Simulation summary

compound; space group; system; functional; Sommerfeld coefficient [mJ/(mol K²)]
TiSe2; R-3m; at 8 GPa; PBEsol+DMFT; 2.301
TiAgGa; P6_3/mmc; -; PBEsol+DMFT; 10.854